DFT results

## tetragonal CuIr$_{9}$Fe$_{2}$ (P4/mmm)
r2SCAN + spin-orbit coupling results
magnetic anisotropy constant K: 3.72 MJ/m³
magnetocrystalline energy: 1.9 meV per magnetic atom

## tetragonal BiCeO$_{2}$Cl$_{2}$ (P4mm)
r2SCAN+U results
electron DOS effective mass: 0.33 m0
effective density of states in the conduction band at room temperature: 4.8e+18 cm^-3
spacing of the two lowest conduction bands in the spin channel of the CBM: 0.62 eV
separation between E$_{c}$↑ and E$_{c}$↓: 0.00 eV
effective mass of holes: 41 m0
density-of-states mass m$_{d}$* for holes: 20 m0

## monoclinic PuBrCl$_{2}$ (Cc)
r2SCAN+rVV10 results
NN Pu–Cl separation: 2.70 angstrom
NN Pu–Br separation: 2.88 angstrom

## monoclinic Al$_{7}$Cu$_{4}$Mg$_{3}$ (C2/m)
r2SCAN results
plasma energy: 5.66 eV
rms electron group velocity at E$_{F}$: 8.52 ×10⁵ m/s
λ × ρ$_{0}$: 13.9 ×10⁻¹⁶ Ω m²
lowest free-carrier plasma energy: 4.88 eV
maximum plasma frequency: 6.52 eV
resistivity–mean free path product along the best axis: 11.0 ×10⁻¹⁶ Ω m²

## rhombohedral ordered Mg$_{0.5}$Hg$_{0.5}$O (R$\bar{3}$m), at a temperature of 300 K
r2SCAN results
grain-interior phonon thermal conductivity parallel to a at 100 nm grain size: 13 W/m·K
lattice thermal conductivity along the b axis within a single 100 nm grain: 13 W/m·K
single-grain lattice thermal conductivity κ$_{l}$ (c axis, 100 nm grain): 16 W/m·K

## monoclinic Y$_{4}$SbTe$_{2}$Se (P2/m)
r2SCAN+rVV10 results
interband contribution to ε$_{2}$ at 0.5 eV: 32
interband contribution to ε$_{2}$ at 0.75 eV: 20
interband contribution to ε$_{2}$ at 1 eV: 16
interband contribution to ε$_{2}$ at 1.25 eV: 8.8
interband contribution to ε$_{2}$ at 1.5 eV: 5.6
interband contribution to ε$_{2}$ at 2 eV: 4.2

## rhombohedral ScY$_{3}$S$_{6}$ (R3)
r2SCAN results
a-axis lattice thermal conductivity at room temperature (r2SCAN, phonon BTE): 4.08 W/m·K
phonon thermal conductivity along b at room temperature from r²SCAN Boltzmann transport calculations: 4.08 W/m·K
c-axis lattice thermal conductivity at room temperature from the Boltzmann transport equation with r2SCAN: 4.95 W/m·K
r2SCAN BTE mean free path Λ$_{50}$ at 50% thermal conductivity accumulation at room temperature: 64.0 nm
average lattice thermal conductivity κ$_{L}$ at room temperature without isotope scattering (Boltzmann transport equation, r2SCAN): 4.38 W/m·K
4-phonon to total scattering rate ratio for heat-carrying modes (phonon BTE, r2SCAN, 300 K): 5.0 %

## Ge5SeS4 (C2/m)
r2SCAN + spin-orbit coupling results
remark: The undoped crystal's own electrons and holes change the coefficient by 10 μV/K or more up to 10¹⁸ per cm³ at 300 K, up to 10¹⁹ at 600 K and up to 10¹⁹ at 900 K, and the second set's often at heavier doping and lower temperature too. Those values hang on the gap, and on giving electrons and holes the same relaxation time. r2SCAN usually makes a gap too narrow. HSE06 gives these bands a gap of 0.14 eV
Seebeck coeff. (intrinsic, 3rd most conductive direction, 300 K): 49 uV/K
Seebeck coeff. (intrinsic, 3rd most conductive direction, 600 K): 43 uV/K
Seebeck coeff. (intrinsic, 3rd most conductive direction, 900 K): 37 uV/K

## Hf3C2 (R-3m)
r2SCAN results
D(E$_{F}$) with spin-orbit interaction: 0.49 per eV per atom
E$_{coh}$ with spin-orbit coupling: 7.56 eV atom⁻¹

## Dy₄SnTe₃ (I4/mmm)
r2SCAN results
formation energy: -1.43 eV atom⁻¹

## tetragonal ordered K$_{0.5}$Rb$_{0.5}$CaAs$_{0.5}$Sb$_{0.5}$ (P4mm)
r2SCAN results
lowest zone-centre optic mode frequency (negative when imaginary): 44.49 1/cm
ε$_{∞}$ (isotropic average): 5.357
polarization-averaged long-wavelength refractive index: 2.315

## monoclinic ordered In$_{0.75}$Al$_{0.25}$N (Cm)
r2SCAN results
rigidity modulus: 67.8 GPa
modulus of elasticity in tension: 177 GPa
Poisson ratio: 0.31
theoretical density: 6.26 g/cm3
bulk modulus: 154 GPa
universal anisotropy: 0.10

## rhombohedral Al$_{2}$ZnLa$_{4}$ (R$\bar{3}$m)
HISS results
electronic density of states near the Fermi level (within about 0.2 eV): 0.778 states/eV per atom

## (001) tetragonal VNb$_{2}$O$_{6}$ surface (P4$_{2}$/mnm), terminated by half a plane of VO$_{2}$ over NbO$_{2}$, from the bulk band edges
r2SCAN results
E$_{vac}$ − E$_{CBM}$: 3.30 eV

## orthorhombic Al$_{2}$InSb$_{3}$ (Imm2)
HSE06 results
calculated minimum direct band gap: 1.60 eV
calculated E$_{g}$ (with SOC): 1.36 eV

## trigonal Ta$_{4}$Ba$_{5}$O$_{15}$ (P$\bar{3}$m1)
r2SCAN results
remark: without LO-TO splitting
highest Γ-point phonon frequency: 863 1/cm